Computed values

- trigonal CHfSbZr (space group P-3m1): r2SCAN E_above_hull 83 meV atom⁻¹, cohesive energy Ec 6.42 eV atom⁻¹, electronic DOS g(EF) 0.46 per eV per atom, γ_bare 4.32 mJ/(mol K²), ρ_calc 9.47 g cm⁻³, DFT+SOC formation energy -0.867 eV atom⁻¹
- monoclinic MoNV2 (space group C2/m): PBEsol+DMFT linear specific heat coefficient γ 8.960 mJ/(mol K²)
- tetragonal Hf3Ir2Nb3Ru4 (space group P4/mmm), on the lattice of Hf3Zr3Ru4Ir2: PBEsol+DMFT linear specific heat coefficient γ 45.97 mJ/(mol K²)
- rhombohedral Cr3RhTe8 (space group R-3m): r2SCAN+rVV10 E_above_hull 67 meV atom⁻¹, cohesive energy Ec 3.44 eV atom⁻¹, electronic DOS g(EF) 0.44 per eV per atom, γ_bare 12.5 mJ/(mol K²), ρ_calc 6.75 g cm⁻³, DFT+SOC formation energy -0.347 eV atom⁻¹